DFT results

* zinc-blende GaAs (F-43m): revPBE longitudinal wave velocity vl 4.70 km s⁻¹, S-wave velocity VS 2.82 km s⁻¹, T_Debye 319 K; vs lab value: longitudinal speed of sound 5.15 km/s (acoustic velocity for backward Brillouin scattering), transverse speed of sound 3.35 km/s (single crystal, 300 K, piezoelectrically active shear mode), Debye temperature 360 K (effective value at 300 K)
* monoclinic Ni₂CoSe₄ (C2/m): DFT-r2SCAN rigidity modulus 40.6 GPa, Young's modulus of elasticity 105 GPa, Poisson's ratio ν 0.29, D_calc 7.00 g/cm^3, K 83.2 GPa, AU 0.20
* orthorhombic CaTa₂N₄ (Ama2): DFT-r2SCAN bulk modulus B 154 GPa
* monoclinic Ir₃Sn₄ (C2/m), -2.4% uniaxial strain along [100]: DFT-PBEsol N(E) within ~0.2 eV of EF 0.548 states/eV per atom, energy relative to the unstrained structure 5.061 meV/atom, uniaxial stress (+ tensile, − compressive) -3.398 GPa
* monoclinic Na₂Mn₂S₃ (C2/c): DFT-HSE06 electronic part of the relative permittivity (εel) 4.20, refractive index 2.05, birefringence 0.108, optical reflectivity at photon energies below Eg 0.118, clamped-ion polarisability 18.2 Å³ per formula unit
* tetragonal ZrMnRh₂ (P4/mmm), (0 0 1) surface, a half layer of Rh termination above ZrMn: DFT-r2SCAN tensile surface stress τ averaged over in-plane directions 0.0 N/m
* LiTlBr2Cl2 (Cm), 1 + 1 superlattice: rev-vdW-DF2 heat of formation -1.14 eV per atom
* rhombohedral Rb₂KPa₃S₈ (R3m): r2SCAN+rVV10 DOS at EF with SOC 0.29 per eV per atom
* InAlS2 (I-42d): rev-vdW-DF2 computed bandgap 1.53 eV
* orthorhombic Y₆AgSe₄ (Cmcm): r2SCAN+rVV10 Drude plasma frequency 2.44 eV, √⟨v_F²⟩ 3.24 ×10⁵ m/s, product of resistivity and mean free path 28.8 ×10⁻¹⁶ Ω m², lowest plasma frequency ωp 2.03 eV, maximum Drude plasma frequency 2.87 eV, best-axis ρλ 21.7 ×10⁻¹⁶ Ω m²
* tetragonal BaSrSb (P4/nmm): r2SCAN+rVV10 volume per atom 40.1 Å^3/atom
* Cmcm YBO3(100) on I-42d AgInS2(101): r2SCAN+rVV10 W_sep 1.14 J m-2, shortest interatomic distance across the interface 2.14 angstrom, interface dipole Δ -1.88 eV
* hexagonal ZrTi₅ (P-62m): DFT-r2SCAN partial DOS of Zr 4d states at EF per eV and Zr atom 0.49, partial DOS of Ti 3d states at EF per eV and Ti atom 0.92
* monoclinic NaTiVO₅ (C2/c): DFT-r2SCAN conduction-band effective mass 1.10 m_0
* Rb5Au3O2 (Pbam), at 300 K: r2SCAN+rVV10 frequency at 50% cumulative lattice thermal conductivity for 100 nm grains 42 cm⁻¹, frequency at 90% cumulative lattice thermal conductivity for 100 nm grains 132 cm⁻¹
* orthorhombic Y₄IrGa₃ (Pmm2): DFT-r2SCAN g(EF) 0.77 per eV per atom
* TlReO2F4 (P-421m): r2SCAN+rVV10 E_above_hull 23 meV/atom, E_coh per atom 4.57 eV per atom, D_calc 5.96 g/cm^3, formation energy with SOC -2.086 eV per atom
* triclinic NaSr₇Ir₄Ta₄O₂₄ (P1), (0 0 1) surface: DFT-r2SCAN surface energy per unit area 1.38 J m-2
* rhombohedral ScZr₄Te₈ (R-3m): r2SCAN+rVV10 partial DOS of Sc 3d states at EF per eV and Sc atom 0.54, partial DOS of Zr 4d states at EF per eV and Zr atom 1.08, partial DOS of Te 5s states at EF per eV and Te atom 0.006, partial DOS of Te 5p states at EF per eV and Te atom 0.11
* triclinic Pt₂O₃F₂ (P-1): DFT-HSE06 computed bandgap 0.95 eV
* tetragonal Zn₂SnSe₄ (I-4), at 6 GPa: DFT-r2SCAN static εr 10.4
* tetragonal Fe₆Cu₃PdNi₂ (P4/mmm): SevenNet-0 (machine-learned potential) (remark: without LO-TO splitting) highest phonon wavenumber at q = 0 (without LO–TO splitting) 320 cm⁻¹
* rhombohedral CaAu₂Al (R-3m), (11-20) surface, 8.9 Å film: SG4 E_vac − EF 3.89 eV
* trigonal Li₂Pt(IO₃)₆ (P3), platinum vacancy, in equilibrium with the phases into which the crystal would decompose: r2SCAN with HSE06 band edges defect formation energy ΔHD,q (q = +3, EF = EV) 1.25 eV, defect formation energy ΔHD,q (q = +2, EF = EV) 1.91 eV, defect formation energy ΔHD,q (q = +1, EF = EV) 2.87 eV, defect formation energy ΔHD,q (q = 0, EF = EV) 3.17 eV, defect formation energy ΔHD,q (q = -1, EF = EV) 4.57 eV